Calculated properties

Q: What does r²SCAN+rVV10 give for YBi3Se6 (#11)?
A: The bulk over shear modulus is 2.64, the longitudinal sound speed is 2.97 km/s, the transverse sound speed is 1.49 km/s, the mean sound speed is 1.67 km/s, the Debye temperature is 163 K and the minimum lattice thermal conductivity is 0.36 W/(m K).

Task: estimate the r²SCAN+rVV10 result for TiSbS4 (#12) (remark: metallic, and in good metals electrons carry most of the heat).
Answer: bulk over shear modulus 1.52, longitudinal sound speed 4.28 km/s, transverse sound speed 2.54 km/s, mean sound speed 2.81 km/s, Debye temperature 300 K and minimum lattice thermal conductivity 0.67 W/(m K)

Q: What does DFT (r2SCAN) give for LaIrSi2 (Cmcm) (remark: metallic, and in good metals electrons carry most of the heat)?
A: The bulk over shear modulus is 2.32, the longitudinal sound speed is 4.95 km/s, the transverse sound speed is 2.59 km/s, the mean sound speed is 2.90 km/s, the Debye temperature is 321 K and the minimum lattice thermal conductivity is 0.78 W/(m K).

Q: What does r²SCAN+rVV10 give for InAlSe3 (#36)?
A: The bulk over shear modulus is 2.23, the longitudinal sound speed is 3.34 km/s, the transverse sound speed is 1.77 km/s, the mean sound speed is 1.98 km/s, the Debye temperature is 200 K and the minimum lattice thermal conductivity is 0.44 W/(m K).

Q: What does DFT (r2SCAN) give for BaLa(BO3)2 (C2/c) (remark: metallic, and in good metals electrons carry most of the heat)?
A: The bulk over shear modulus is 3.69, the longitudinal sound speed is 4.75 km/s, the transverse sound speed is 2.12 km/s, the mean sound speed is 2.39 km/s, the Debye temperature is 291 K and the minimum lattice thermal conductivity is 0.84 W/(m K).

Q: What does DFT (r2SCAN) give for CaIrZnIn (#12) (remark: metallic, and in good metals electrons carry most of the heat)?
A: The bulk over shear modulus is 2.47, the longitudinal sound speed is 3.47 km/s, the transverse sound speed is 1.78 km/s, the mean sound speed is 1.99 km/s, the Debye temperature is 215 K and the minimum lattice thermal conductivity is 0.52 W/(m K).

Q: What does DFT (r2SCAN) give for Sc6Co2In (Immm) (remark: metallic, and in good metals electrons carry most of the heat)?
A: The bulk over shear modulus is 1.85, the longitudinal sound speed is 5.28 km/s, the transverse sound speed is 2.96 km/s, the mean sound speed is 3.29 km/s, the Debye temperature is 359 K and the minimum lattice thermal conductivity is 0.84 W/(m K).

Task: estimate the DFT (r2SCAN) result for Pr5As2O10Cl (#12).
Answer: bulk over shear modulus 2.49, longitudinal sound speed 5.02 km/s, transverse sound speed 2.57 km/s, mean sound speed 2.88 km/s, Debye temperature 337 K and minimum lattice thermal conductivity 0.87 W/(m K)

Q: What does DFT (r2SCAN) give for SrAl2Si2O8 (#165)?
A: The bulk over shear modulus is 2.21, the longitudinal sound speed is 7.13 km/s, the transverse sound speed is 3.79 km/s, the mean sound speed is 4.23 km/s, the Debye temperature is 527 K and the minimum lattice thermal conductivity is 1.4 W/(m K).

Q: What does DFT (r2SCAN) give for ZrMn2BC (Cmcm) (remark: metallic, and in good metals electrons carry most of the heat)?
A: The bulk over shear modulus is 1.56, the longitudinal sound speed is 7.27 km/s, the transverse sound speed is 4.28 km/s, the mean sound speed is 4.74 km/s, the Debye temperature is 632 K and the minimum lattice thermal conductivity is 1.8 W/(m K).

Q: What does DFT (r2SCAN) give for Hf2PdPt3 (#99) (remark: metallic, and in good metals electrons carry most of the heat)?
A: The bulk over shear modulus is 3.78, the longitudinal sound speed is 3.97 km/s, the transverse sound speed is 1.76 km/s, the mean sound speed is 1.98 km/s, the Debye temperature is 229 K and the minimum lattice thermal conductivity is 0.63 W/(m K).

Q: What does DFT (r2SCAN) give for Sc6Ge2Se3S (#12) (remark: metallic, and in good metals electrons carry most of the heat)?
A: The bulk over shear modulus is 1.49, the longitudinal sound speed is 5.89 km/s, the transverse sound speed is 3.50 km/s, the mean sound speed is 3.88 km/s, the Debye temperature is 424 K and the minimum lattice thermal conductivity is 0.97 W/(m K).

Task: estimate the DFT (r2SCAN) result for Sc2PdSi3 (#69) (remark: metallic, and in good metals electrons carry most of the heat).
Answer: bulk over shear modulus 1.86, longitudinal sound speed 6.60 km/s, transverse sound speed 3.70 km/s, mean sound speed 4.11 km/s, Debye temperature 474 K and minimum lattice thermal conductivity 1.2 W/(m K)

Task: estimate the r²SCAN+rVV10 result for Bi3TeS2 (#164).
Answer: bulk over shear modulus 1.85, longitudinal sound speed 2.74 km/s, transverse sound speed 1.54 km/s, mean sound speed 1.71 km/s, Debye temperature 164 K and minimum lattice thermal conductivity 0.33 W/(m K)

Task: estimate the DFT (r2SCAN) result for CaPd6In (#187) (remark: metallic, and in good metals electrons carry most of the heat).
Answer: bulk over shear modulus 4.04, longitudinal sound speed 4.19 km/s, transverse sound speed 1.81 km/s, mean sound speed 2.04 km/s, Debye temperature 238 K and minimum lattice thermal conductivity 0.67 W/(m K)

Q: What does r²SCAN+rVV10 give for Ni3PtTe8 (C2/m) (remark: metallic, and in good metals electrons carry most of the heat)?
A: The bulk over shear modulus is 1.87, the longitudinal sound speed is 3.38 km/s, the transverse sound speed is 1.89 km/s, the mean sound speed is 2.10 km/s, the Debye temperature is 219 K and the minimum lattice thermal conductivity is 0.49 W/(m K).